With DFT (r2SCAN), we obtain for Sc3MgC [Pmmm, No. 47] an EFG tensor eigenvalue V_zz for Mg of 0.97 ×10²¹ V/m², a quadrupole asymmetry parameter for magnesium of 0.23, a magnitude of e²qQ/h at the Mg site of 4.66 MHz, a highest-frequency Mg NQR line of 1.38 MHz, an EFG tensor eigenvalue V_zz for C of 0.44 ×10²¹ V/m² and a quadrupole asymmetry parameter for carbon of 0.64.

With DFT (r2SCAN), we obtain for TiNi2Pd3 [Cmmm] an imaginary part of the dielectric constant due to interband transitions at 0.5 eV of 66, an imaginary part of the dielectric constant due to interband transitions at 0.75 eV of 45, an imaginary part of the dielectric constant due to interband transitions at 1 eV of 43, an imaginary part of the dielectric constant due to interband transitions at 1.25 eV of 41, an imaginary part of the dielectric constant due to interband transitions at 1.5 eV of 41 and an imaginary part of the dielectric constant due to interband transitions at 2 eV of 34.

Calculations on SrInBi [Pnma, No. 62] with DFT (r2SCAN) yield a daylight transmittance at a film thickness of 10 nm of 23 %, a plasmonic quality factor −ε_1/ε_2 at 633 nm of 0.00, a reflectance R at λ = 633 nm of 46 %, a reflectance contrast between polarisations at 633 nm of 21 points, a mean imaginary relative permittivity ε″ due to interband transitions in the 800–2500 nm range of 10.8 and an average C_abs/V of a small sphere in water (λ = 700–1350 nm) of 4.15 μm² per μm³.

Calculations on La6As2Se3S [C2, No. 5] with HSEsol yield a DOS within ~0.4 eV of E_F of 0.371 states/eV per atom.